trigonal BaCrO₆Sb (P312) was studied in r2SCAN+U, where its E_above_hull equals 173 meV atom⁻¹, its theoretical density equals 5.11 g cm⁻³ and its ΔE_f with SOC equals -2.107 eV per atom.
Within DFT-r2SCAN, orthorhombic BiO₈RuSc₂ (Cmmm) is found to have an E_above_hull of 37 meV atom⁻¹, an E_coh of 5.45 eV per atom, a theoretical density of 6.01 g cm⁻³ and a ΔE_f with SOC of -2.130 eV per atom.
tetragonal P₂S₈Zr (P4̄n2) was studied in r2SCAN+rVV10, where its E_above_hull equals 3 meV atom⁻¹, its E_coh equals 4.10 eV per atom and its theoretical density equals 2.45 g cm⁻³.
Within r2SCAN+rVV10, BaSbS2F (P-1) is found to have an E_above_hull of 0.0 meV atom⁻¹, an E_coh of 4.41 eV per atom, a theoretical density of 4.54 g cm⁻³ and a ΔE_f with SOC of -1.998 eV per atom.